With HSE06, we obtain for Nb on the Hf site (Nb_Hf) in hexagonal K2HfH6 (P-62m) an ε(+1/0) − E_v of 3.85 eV, an E_c − ε(+1/0) of 1.03 eV, an ε(0/−1) − E_v of 4.14 eV and an E_c − ε(0/−1) of 0.75 eV.